DFT results

Formula; Symmetry; Functional; Result
C10H18AgN3O6; P-1, #2; r²SCAN+rVV10 shifted to the HSE06 gap; "index of refraction at 52° to the b-axis for a wavelength of 589 nm 1.76; refractive index at 589 nm for light polarized at 41° to a 1.89; RI at 589 nm (30° from the c axis) 3.05"
Mg3CdO4; Pmn21; r²SCAN shifted to the HSE06 gap; "refractive index at 589 nm for light polarized along a 1.79; index of refraction along b at a wavelength of 589 nm 1.79; refractive index for 589 nm light polarised parallel to the c-axis 1.81"
ReTcS4; P-1, #2; r²SCAN+rVV10 shifted to the HSE06 gap; "refractive index at 589 nm normal to the ab plane 3.11; index of refraction at 8° to the b-axis for a wavelength of 589 nm 4.53; refractive index at 589 nm for light polarized at 21° to a 5.12"
CsFeSbF6; P1, #1; r²SCAN+U shifted to the HSE06 gap; "RI at 589 nm (38° from the c axis) 1.55; refractive index at 589 nm for light polarized at 49° to a 1.60; refractive index at 589 nm for light polarized at 55° to a 1.62"
YHPo; P-6m2; r²SCAN shifted to the HSE06 gap+SOC; "ordinary refractive index at 589 nm 3.81; refractive index for 589 nm light polarised parallel to the c-axis 4.19"
Fr2ZnS2; Ibam, #72; r²SCAN+rVV10 shifted to the HSE06 gap; "refractive index at 589 nm for light polarized along a 2.12; index of refraction along b at a wavelength of 589 nm 2.12; refractive index for 589 nm light polarised parallel to the c-axis 2.20"
Rb2ZrSe3; Cmcm, #63; r²SCAN+rVV10 shifted to the HSE06 gap; "refractive index at 589 nm for light polarized along a 2.27; index of refraction along b at a wavelength of 589 nm 2.34; refractive index for 589 nm light polarised parallel to the c-axis 3.26"
TlMgPS4; P21/m, #11; r²SCAN shifted to the HSE06 gap; "refractive index at 589 nm nearly parallel to a* 2.43; index of refraction along b at a wavelength of 589 nm 2.45; RI at 589 nm (5° from the c axis) 2.55"